| compound | space group | theory | result |
|---|---|---|---|
| Ti₂V(PO₄)₃ | R3̄c | r2SCAN+U | DOS effective mass m_d* of the conduction band 10 m₀; conduction band effective density of states N_c at 300 K 7.9e+20 cm^-3; energy difference from the first conduction band to the next with the same spin 0.00 eV; opposite-spin CB edge relative to the overall CB minimum 1.24 eV; effective mass of a hole (m*_h) 4.3 m₀; hole density-of-states effective mass 4.6 m₀ |
| Ti₃VNi₄ | P4/mmm | MACE-MPA-0 (machine-learned potential) | formation enthalpy -0.25 eV/atom |